DFT results

high cristobalite (SiO2) by DFT (r2SCAN) → unit cell volume 405.7 Å³, number of atoms in the cell 24
Y2PdZnO6 (R-3) by DFT (PBEsol) → unit cell volume (hexagonal axes) 346.4 Å³, number of atoms in the cell 30
TaAu2Al (P63/mmc) by PET-OMat-S (machine-learned potential) → unit cell volume 143.6 Å³, number of formula units Z 2
InVO4 (I-4) by DFT (r2SCAN) → unit cell volume 273.1 Å³, number of formula units Z 2, volume per atom 22.76 Å³
Hf2ZrTi6CN2 (Cm) by AM05 → unit cell volume (24 atoms) 355.7 Å³, volume per atom 14.82 Å³
orthorhombic EuNbO3 by DFT (r2SCAN) → unit cell volume (Z = 4) 259.2 Å³
WReSe2Te2 (P3m1) by PBE+rVV10L → unit cell volume 136.5 Å³, number of formula units Z 1, volume per atom 22.76 Å³
γ-Nb4N3 by DFT-LDA → unit cell volume 158.9 Å³, number of atoms in the cell 14